DFT results

formula & symmetry & case & functional & remark & result \\
\hline
tetragonal Cu$_{2}$SrS$_{2}$ & I4/mmm & - & r²SCAN+rVV10 & - & theoretical least direct gap 1.39 eV \\
4H-elemental silver & P6$_{3}$/mmc & uniaxially strained by +0.75% along [1$\bar{1}$00] & PBEsol & - & lowest optical phonon at the zone centre (negative if imaginary) 52.29 cm⁻¹ \\
orthorhombic TlAuCs$_{2}$Ge$_{4}$ & Pmmn & - & r²SCAN+rVV10 & - & density 5.87 g/cm³; energy above competing phases 97 meV/atom; cohesive energy 3.14 eV/atom \\
orthorhombic AlGeP & Imm2 & - & HSE06, of the electrons alone, at long wavelengths & - & birefringence 0.119; refractive index 3.130 \\
cubic RhNaRb$_{2}$F$_{6}$ & Fm$\bar{3}$m & - & r²SCAN+rVV10 & - & magnetic moment 0.00 μB/atom \\
triclinic RuSi$_{4}$P$_{4}$ & P1 & - & HSE06 & - & theoretical least direct gap 2.42 eV \\
orthorhombic AgCs$_{2}$Cl$_{4}$ & Cmce & - & HSEsol & - & theoretical least direct gap 1.34 eV; density 3.77 g/cm³; energy above competing phases -5 meV/atom \\
hexagonal Ca$_{4}$RbAsO$_{3}$ & P$\bar{6}$m2 & uniaxial [0001] strain of +1.6%, laterally clamped & PBE & - & theoretical smallest direct gap 1.707 eV \\
cubic Fe$_{4}$TiCa & F$\bar{4}$3m & lattice fixed to that of CaZrFe$_{4}$ & PBE & doubtful & theoretical band gap 0.00 eV \\
orthorhombic Ga$_{3}$Cu$_{2}$Ru & Cmmm & - & PBE & - & formation energy -0.18 eV/atom \\
MgZnSSe & Pmm2 & +2.4% biaxial strain in the (010) plane, other dimensions held & PET-OMat-S (machine-learned potential) & - & energy relative to the unstrained cell 10.23 meV/atom; mean in-plane stress, positive in tension 2.763 GPa \\
half-Heusler RuZrTe & - & - & PBE & - & density 8.43 g/cm³; energy above competing phases -32 meV/atom; cohesive energy 5.82 eV/atom \\